First-principles data

| formula | space group | theory | calculated onset energy in excess of the band gap E<sub>g</sub> [eV] | threshold energy for direct absorption of 10 per micrometer [eV] | absorption coefficient at 589 nm from direct transitions [per μm] | maximum theoretical PV efficiency for a 0.5-micrometer-thick absorber (direct absorption only) [%] |
|---|---|---|---|---|---|---|
| orthorhombic BaSc<sub>2</sub>Te<sub>4</sub> | Pnma, #62 | r²SCAN+rVV10 shifted to the HSE06 gap | 0.60 | 2.12 | 9.4 | 18.3 |